Calculations on Mn2PdB in Cmcm with r2SCAN yield a cell volume V of 191.0 Å³, a number of formula units Z of 4 and a volume per atom of 11.94 Å³.
With PBEsol, we obtain for Ca2Zn3S4Te in R3m a cell volume (hexagonal axes) of 737.5 Å³ and a number of formula units Z of 3.
Calculations on hexagonal Zr5Si3B in P63/mcm with r2SCAN yield a conventional cell volume of 315.7 Å³ and a number of atoms in the cell of 18.
With PBEsol+D3, we obtain for Sr2MgO2ClBr in I4mm a cell volume (Z = 2) of 254.1 Å³.
Calculations on orthorhombic InCu2 in Cmcm with MACE-MPA-0 (machine-learned potential) yield a volume of the conventional unit cell of 185.4 Å³ and a number of formula units Z of 4.
Calculations on hexagonal Pd3Pt3GeSi2 in P-62m with r2SCAN+SOC yield a unit cell volume (Z = 1) of 133.0 Å³.
Calculations on trigonal AcH2At in P-3m1 with r2SCAN+rVV10 yield a cell volume V (Z = 2) of 189.8 Å³.
Calculations on orthorhombic NbLu3O7 in Pnma with HSE06 yield a unit cell volume (Z = 4) of 561.2 Å³.